DFT results

* Sn₄SbTe₅ (I4/m): r²SCAN+rVV10 bare conduction-electron plasma energy Ep 3.94 eV, lowest-energy plasmon 5.47 eV, LSPR quality factor −ε′/ε″ (λ = 633 nm) 0.87, solar-weighted absorptance of an optically thick sample 27 %, daylight transmittance of a 10 nm film 14 %, energy width ΔE of the hyperbolic window 0.00 eV